Calculated properties

crystal, space group, theory, remark, result
Pt₂FeMn, "I4/mmm, no. 139", r²SCAN+rVV10, -, magnetic moment per formula unit 0.53 μB
Cu₂Ac₃Ge₄, "C2/m, no. 12", r2SCAN, -, magnetic moment 0.00 μB/formula unit
UPd₃S₄, "Pm3̄n, no. 223", r2SCAN, -, total spin moment 2.49 μB per formula unit
GaBiO₃, "R3c, no. 161", r2SCAN, -, net moment per formula unit 0.00 μB
VCdAg₂S₂Te₂, "Fmm2, no. 42", HSE06, another spin order may be lower, magnetic moment per formula unit 1.00 μB
cesium tin chloride, "Pnma, no. 62", HSE06, -, magnetic moment 0.00 μB/formula unit
Ca3Si2B12, Cmmm, r2SCAN, -, magnetic moment 0.00 μB/formula unit
AlY₂Si₂, "Immm, no. 71", PBE, -, total spin moment 0.00 μB/formula unit
VTi₂ScO₆, "R3, no. 146", MS0, doubtful; other calculations of this phase find no net moment, magnetic moment 2.0 μB per formula unit
Cd₂HgO₃, "R3̄m, no. 166", r2SCAN, -, magnetic moment per formula unit 0.00 μB
Ca3TlN, P63/mmc, r²SCAN+rVV10, -, total magnetic moment 0.00 μB/formula unit
Ni₂CoTi, "P4/mmm, no. 123", r²SCAN+SOC, -, net moment per formula unit 0.82 μB
FeV, "Fd3̄m, no. 227", r2SCAN, -, net magnetic moment 1.0 μB/formula unit
Fe₃MnBi₄O₁₂, "P1, no. 1", r²SCAN+rVV10, -, magnetic moment per formula unit 1.0 μB
Bi₂BaO₆, "P3̄1m, no. 162", r²SCAN+rVV10, -, total magnetic moment per formula unit 0.00 μB
Cr₅Li₆Na₄F₂₄, "I4₁/a, no. 88", r²SCAN+U, the magnetic order is undecided, net magnetic moment 16.00 μB per formula unit